{"compound": "trigonal Fe₂Zn₃", "space_group": "P3̄m1", "method": "DFT-PBEsol", "lowest ω_opt(Γ) (< 0 if imaginary) [cm^-1]": 69.22}
{"compound": "cubic Mg₆CrS₈", "space_group": "Fm3̄m", "system": "for T = 300 K", "method": "DFT-r2SCAN", "100 × F_cubic/F_harmonic at classical thermal displacements": 21, "four-phonon scattering as a percentage of all scattering of heat-carrying phonons": 9, "coherences' conductivity κC as a percentage of total lattice thermal conductivity": 17}